Computed values

1. HgCd₃Te₄(11-20) surface (space group P3m1, no. 156), d_slab = 11.5 Å: HISS surface ionization potential 5.93 eV
2. CaMg2Ga2N4 (space group Cm), (010) surface, ending in CaMg2Ga2N4 over CaMg2Ga2N4, from the bulk band edges: DFT-r2SCAN surface ionization potential 4.78 eV
3. C₁₂H₈Ag₂FeN₈(001) surface (space group C2/c, no. 15), half a plane of Ag termination above CH, from the bulk band edges: DFT-HSE06 surface ionization potential 5.89 eV
4. PbBaI, ultrathin sheet: DFT-PBEsol ionization potential 4.52 eV
5. Ga₂SeS (space group P-3m1, no. 164), ultrathin sheet, N = 3 layers: HSE06@PBE (remark: doubtful) surface ionization potential 5.89 eV
6. β-dipotassium chromate(001) surface, K termination above 2 O, from the bulk band edges: DFT-HSE06 surface ionization potential 6.54 eV
7. Zr₈Y₂O₁₉(001) surface (space group P-4m2, no. 115), O termination above Zr, O, O and Y, from the bulk band edges: DFT-r2SCAN surface ionization potential 7.76 eV
8. ZrP₂O₆F₂(0001) surface (space group P-3m1, no. 164), F termination above P, from the bulk band edges: r²SCAN+rVV10 surface ionization potential 8.30 eV
9. LuLiCs₂Cl₆(110) surface (space group Fm-3m, no. 225), half a plane of Cl termination above Cs₂LiLuCl₂, from the bulk band edges: DFT-HSE06 surface ionization potential 8.51 eV
10. In₂Ca₂S₅, ultrathin sheet, bilayer, parallel stacking, S over S: r²SCAN+rVV10 ionization potential 5.90 eV
11. Sr₃Ba₂Sb₄(010) surface (space group P2₁/c, no. 14), Ba termination above Sr, from the bulk band edges: DFT-HSE06 surface ionization potential 2.74 eV
12. HgTiAs₂O₈(10-1) surface (space group C2/m, no. 12): DFT-r2SCAN surface ionization potential 8.14 eV